* MgZnTi2O6 (space group C2/c): r²SCAN shifted to the HSE06 gap long-wavelength refractive index 1.98, ion-clamped dielectric constant 3.94, refractive index at a wavelength of 589 nm 2.03, Δn (long-wavelength limit) 0.115, Δn at 589 nm 0.126, Abbe number 33
* C3H5BrCuN3S (space group P21/c): r²SCAN+rVV10 abs(CQ) for S 36.2 MHz, maximum sulfur nuclear quadrupole resonance (NQR) frequency 18.5 MHz, principal EFG component Vzz at the Br site 17.2 ×10²¹ V/m², asymmetry parameter η of the Br EFG tensor 0.88, abs(CQ) for Br 128 MHz, maximum bromine nuclear quadrupole resonance (NQR) frequency 71.9 MHz
* Sn4S3Se3Te2 (space group Pm, no. 6): GGA-PBEsol (remark: doubtful: it includes the strain energy of another functional's geometry) formation energy -0.22 eV/atom
* Co3RhTe8 (space group C2/m, no. 12): r²SCAN+rVV10 g(EF) 0.44 per eV per atom
* Nb2MoO8 (space group P1), holes: r²SCAN+SOC maximum S²σ/τ at 300 K 12 ×10¹⁰ W/(m K² s), maximum S²σ/τ at 600 K 27 ×10¹⁰ W/(m K² s), maximum S²σ/τ at 900 K 40 ×10¹⁰ W/(m K² s)
* Ta2Pd2AlIn (space group P-4m2): SevenNet-l3i5 (machine-learned potential) formation energy -0.17 eV/atom
* amorphous Co75B20Ti5: r²SCAN (remark: a learned potential made the glass) dens. 8.12 g/cm3
* Mg3Rh2Pt (space group Cmmm, no. 65): r²SCAN interband ε2 at 0.5 eV 62, interband ε2 at 0.75 eV 30, interband ε2 at 1 eV 21, interband ε2 at 1.25 eV 16, interband ε2 at 1.5 eV 16, interband ε2 at 2 eV 16